According to PBE+SOC, Cu2O (Pn-3m) has a cell volume V of 79.96 Å³ and a number of formula units Z of 2.

According to GGA-PBEsol, LaYAl<sub>2</sub>O<sub>6</sub> (P4/mmm) has a conventional cell volume of 103.3 Å³ and a number of formula units Z of 1.

At the PET-OMat-S (machine-learned potential) level, SrScAs (P4/nmm) shows a unit cell volume (Z = 2) of 177.3 Å³.

At the PET-OMat-S (machine-learned potential) level, Ag<sub>2</sub>CoSnS<sub>4</sub> (I-4) shows a conventional cell volume (Z = 2) of 366.3 Å³.

According to GGA-PBEsol, URhGa (P-62m) has a unit cell volume of 159.8 Å³ and a number of atoms in the cell of 9.

According to PET-OMat-S (machine-learned potential), BaZn<sub>2</sub>Ga<sub>2</sub> (P4/nmm) has a unit cell volume (10 atoms) of 228.7 Å³.

According to GGA-PBEsol, Li<sub>2</sub>TlAsS<sub>4</sub> (I-42m) has a unit cell volume (16 atoms) of 346.7 Å³.

According to r2SCAN meta-GGA, Zn<sub>2</sub>SiS<sub>4</sub> (I-42m) has a unit cell volume of 289.5 Å³, a number of formula units Z of 2 and a volume per atom of 20.68 Å³.

According to r2SCAN meta-GGA, MoIr<sub>3</sub>Si<sub>5</sub> (P3m1) has a unit cell volume (9 atoms) of 141.4 Å³.

At the r2SCAN meta-GGA level, Zr<sub>2</sub>TaC<sub>2</sub> (C2/c) shows a volume of the unit cell of 295.6 Å³ and a number of atoms in the cell of 20.

According to GGA-PBEsol, FrRbMnF<sub>6</sub> (F-43m) has a unit-cell volume (Z = 4) of 691.8 Å³.

At the GGA-PBE level, Pt2Co2Ga3Al3 (Pm) shows a cell volume (10 atoms) of 151.4 Å³.